crystal & symmetry & method & remark & result \\
\hline
potassium sodium uranium chloride (K$_{2}$NaUCl$_{6}$) & No. 225 & DFT-HSE06 & another spin order may be lower & total magnetization per formula unit 3.0 Bohr magnetons \\
MgGa2SiAs4 & I-42m & r²SCAN+rVV10 & - & net moment per formula unit 0.00 μB \\